With DFT (r2SCAN), we obtain for Al₅C₃N (P6₃/mmc) a vibrational entropy (50 K) of 1.8 J/(mol K), a vibrational entropy (100 K) of 15.3 J/(mol K), a vibrational entropy (200 K) of 61.2 J/(mol K), a vibrational entropy (298 K) of 110.7 J/(mol K), a vibrational entropy (600 K) of 233.1 J/(mol K) and a vibrational entropy (1000 K) of 338.4 J/(mol K).
With DFT (r2SCAN), we obtain for Pd₄Cu₂Al (P1) an energy above hull of 85 meV/atom, a cohesive energy of 4.34 eV/atom, a states at Fermi level of 0.32 per eV per atom, an unenhanced Sommerfeld coefficient of 5.25 mJ/(mol K²) and a density of 9.97 g/cm³.